{"formula": "ordered Sn0.1Ge0.9", "sg": "I-4m2", "xc": "DFT (PBEsol)", "formation energy per atom [eV atom⁻¹]": 0.02}
{"formula": "Na2HgGe2S6", "sg": "Cc", "xc": "r2SCAN meta-GGA", "ΔE_hull [meV/atom]": 2, "E_coh per atom [eV atom⁻¹]": 3.26, "ρ_calc [g/cm3]": 3.61, "energy of formation including the spin-orbit interaction [eV atom⁻¹]": -0.712}
{"formula": "Mg2Hg3Zn2S7", "sg": "R3m", "xc": "DFT (PBEsol)", "me* [m₀]": 0.10}
{"formula": "LiCuSe", "sg": "Pnma", "xc": "r2SCAN meta-GGA", "electron effective mass along the a axis [m₀]": 0.18, "electron effective mass me* along the b direction [m₀]": 0.20, "c-axis electron effective mass [m₀]": 0.29}
{"formula": "LiFeGe2O6", "sg": "C2/c", "xc": "r²SCAN+U", "nearest-neighbour Ge–O distance [angstrom]": 1.72, "nearest-neighbour Fe–O distance [angstrom]": 1.94, "nearest-neighbour Li–O distance [angstrom]": 2.08}
{"formula": "In4(P2S6)3", "sg": "P21/c", "xc": "HSE06 hybrid DFT", "theoretical minimum direct energy gap [eV]": 2.62, "theoretical fundamental gap including spin–orbit effects [eV]": 2.55}
{"formula": "ZnSiSb2", "sg": "I-42d", "case": "self-trapped hole", "xc": "r²SCAN+rVV10", "remark": "no self-trapped carrier was found", "energy gain of the trapped state over the delocalized state [eV]": 0.00}
{"formula": "Zr5Pt2.25Ir0.75", "sg": "P63/mcm", "case": "random substitutional alloy", "xc": "r2SCAN meta-GGA", "volume [Å³/atom]": 19.9}
{"formula": "BaRhGa3", "sg": "I4mm", "xc": "DFT (PBEsol)", "resistivity–mean free path product in the basal plane [10⁻¹⁶ Ω m²]": 9.869, "product of resistivity and electron mean free path along the c direction [10⁻¹⁶ Ω m²]": 22.98, "Poisson's ratio νH in the Hill approximation": 0.335, "vL (polycrystal) [km s⁻¹]": 3.769, "transverse elastic wave velocity in the polycrystal [km s⁻¹]": 1.879, "Debye temperature from elastic wave velocities [K]": 227.7}
{"formula": "AgCuGa2Te3S", "sg": "Cm", "case": "+1.5% biaxial strain in the (001) plane", "xc": "HSE06 hybrid DFT", "theoretical smallest direct gap [eV]": 0.526}
{"formula": "W2FeB2", "sg": "P4/mbm", "xc": "r2SCAN meta-GGA", "total magnetic moment per atom [μB per atom]": 0.00}
{"formula": "Pd6GeSb", "sg": "P4/mmm", "xc": "r2SCAN meta-GGA", "nearest-neighbour Pd–Ge distance [angstrom]": 2.75, "first-neighbor distance r(Pd–Pd) [angstrom]": 2.75, "nearest-neighbour Pd–Sb distance [angstrom]": 2.81}